We ran DD-PBE0 on Al1 B1 N1 P1 in P3m1, No. 156 and found that its calculated band gap is 2.1 eV.
When ordered Mg0.2Zn0.8S in R3m, No. 160 (lattice fixed to that of MgCd4S5) is calculated with HSE06, the calculated band gap is 2.5 eV.
When Mg2 Pb2 S1 Se3 in P4mm, No. 99 (under an applied pressure of 4.5 GPa) is calculated with HSE06, the calculated band gap is 1.4 eV.
We ran DD-r2SCANH on Na1 O4 Sc1 Ti1 in Pmc2_1, No. 26 and found that its calculated band gap is 5.0 eV.